crystal; symmetry; method; result
Ta2AsP; Imm2; PBE; cell volume (8 atoms) 133.8 Å³
ZrTaC; #160; RPBE; "conventional cell volume (hexagonal axes) 141.6 Å³; number of atoms in the cell 9"
B2 TiFe; -; MACE-MPA-0 (a learned potential that was trained on PBE), at its own relaxed structure and not DFT's; "cell volume (2 atoms) 25.80 Å³; volume per atom 12.90 Å³"
Sc5Al; #189; PET-MAD-S 1.6 (machine-learned potential); "unit-cell volume 137.8 Å³; number of atoms in the cell 6"
CoGeOS; #129; vdW-DF3-opt2; "unit cell volume 134.3 Å³; number of atoms in the cell 8"
In2GeSe4; #23; r2SCANh; "cell volume 427.6 Å³; number of formula units Z 2"
NiNb; #221; PBEsol; "volume of the conventional unit cell (Z = 1) 28.12 Å³; volume per atom 14.06 Å³"
CaCdO2; R-3m; HSE06; "volume of the conventional unit cell (hexagonal axes) 160.0 Å³; number of formula units Z 3"
V2ReSi; Ama2; r²SCAN; "conventional cell volume 208.0 Å³; number of atoms in the cell 16; volume per atom 13.00 Å³"
BaFe2Si2; #139; r²SCAN; "volume of the unit cell (Z = 2) 203.0 Å³; volume per atom 20.30 Å³"
Pb2TiRuO6; #6; SevenNet-0+D3(BJ) (machine-learned potential); unit cell volume (10 atoms) 137.1 Å³
ScZnPO; #166; LDA; "cell volume (hexagonal axes) 335.3 Å³; number of formula units Z 6"
ScZnGaAl; Pmmm; AM05; volume of the conventional unit cell (Z = 1) 65.12 Å³
CsKSeS; #156; rMS-RPBEl; "volume of the unit cell 170.2 Å³; number of formula units Z 1"
Y3Cu2AuIn3; #189; r²SCAN; "cell volume 195.8 Å³; number of formula units Z 1"
half-Heusler YNiSb; -; PBEsol; "volume of the unit cell 246.7 Å³; number of formula units Z 4"
Ac3BiO6; P3m1; r²SCAN; "volume of the conventional unit cell 176.4 Å³; number of atoms in the cell 10"
β-HgS; -; RPBE+D3; "volume of the unit cell (8 atoms) 210.6 Å³; volume per atom 26.33 Å³"
CsBaBr3; Pnma; PET-OMat-S (machine-learned potential); conventional cell volume (20 atoms) 948.1 Å³
RbNaTiO3; Cmcm; MACE-MPA-0 (machine-learned potential); unit cell volume (24 atoms) 373.1 Å³
Ba2PdH4; #11; r2SCAN+rVV10; unit cell volume (14 atoms) 242.8 Å³
Ag2HfBr6; #162; LDA; unit cell volume (Z = 1) 238.6 Å³
K2AuBr5; #12; r²SCAN; "cell volume V 546.0 Å³; number of atoms in the cell 16"
orthorhombic perovskite SrRhO3; -; r²SCAN; cell volume (20 atoms) 242.8 Å³
Ag2CuSn; Pmn21; PBE; volume of the unit cell (8 atoms) 144.5 Å³
D022 TaAl3; I4/mmm; PET-MAD-S 1.6 (machine-learned potential); "volume of the conventional unit cell (Z = 2) 124.9 Å³; volume per atom 15.62 Å³"
ordered Pb2Cu2Te0.5S0.5Se2; #2; r²SCAN; "volume of the unit cell 333.3 Å³; number of atoms in the cell 14; volume per atom 23.81 Å³"
PbCdSn3Te5; #8; PBEsol; unit cell volume (20 atoms) 614.4 Å³
NaAgBeSiS4; #82; r²SCAN; "unit cell volume 313.9 Å³; number of atoms in the cell 16"
AgCrF5; #15; r2SCAN+U; "volume of the conventional unit cell 374.1 Å³; number of formula units Z 4"
AlSeCl7; R3m; r2SCAN+rVV10; "cell volume (hexagonal axes, Z = 3) 808.9 Å³; volume per atom 29.96 Å³"
NiCu3Ag2; P-3m1; OFR2; unit cell volume (6 atoms) 78.71 Å³